Computed values

r2SCAN run on tetragonal LaY2In (100) (space group I-4m2), 7.1 Å film finished: electron work function = 3.1 eV
HSE06 run on orthorhombic AgCu2AuSn2 (010) (space group Cmcm), 12.6 Å film (remark: doubtful) finished: electron work function = 4.4 eV
r2SCAN run on hexagonal ZnNb3S6 (0001) (space group P6_322) finished: electron work function = 4.6 eV
MS0 run on tetragonal HfTe (space group P4/nmm), two-dimensional crystal, 1 layer finished: electron work function = 3.4 eV
r2SCAN run on Hf4TiZn5 (space group P4/mmm), (101) surface, 12.6 Å film finished: electron work function = 4.0 eV
GAM run on monoclinic Sr2Pt2In (010) (space group C2/c), 8.9 Å film finished: electron work function = 3.1 eV
HSE06 run on Y6In2N (space group Fm-3m), (111) surface, 22.1 Å film finished: electron work function = 3.6 eV
r2SCAN run on tetragonal Ta4CoBe (310) (space group I422), no spin finished: electron work function = 4.2 eV
r2SCAN run on tetragonal TaGa3 (101) (space group I4/mmm) finished: electron work function = 4.3 eV
r2SCAN run on orthorhombic YSn2 (150) (space group Cmcm) finished: electron work function = 4.0 eV
r2SCAN run on tetragonal SmMnSi (001) (space group P4/nmm), top layer Sm, then Si finished: electron work function = 2.6 eV
HSE06 run on Mg2LaZn2, film, in (100) orientation,, about 9 Å thick (on the ordered crystal's own axes) finished: electron work function = 3.3 eV